Calculated properties

[r²SCAN] tetragonal Li8BaAg4 [I4/mmm, tetragonal]: unit cell volume (26 atoms) = 523.9 Å³, volume per atom = 20.15 Å³
[SevenNet-l3i5 (machine-learned potential)] hexagonal Li3Ag [P63/mmc, hexagonal]: cell volume (8 atoms) = 136.0 Å³
[HSE] NbO [Pm-3m]: unit cell volume = 73.94 Å³, number of formula units Z = 3
[SevenNet-0 (machine-learned potential)] orthorhombic Bi2S2Se [Immm, orthorhombic]: unit cell volume = 306.2 Å³, number of formula units Z = 2